First-principles data

At the r²SCAN+U+rVV10 level, CuMn2O6 in P-31m, no. 162 shows an energy above hull of 223 meV/atom, a states at Fermi level of 0.21 per eV per atom, an unenhanced Sommerfeld coefficient of 4.41 mJ/(mol K²) and a density of 4.94 g/cm³.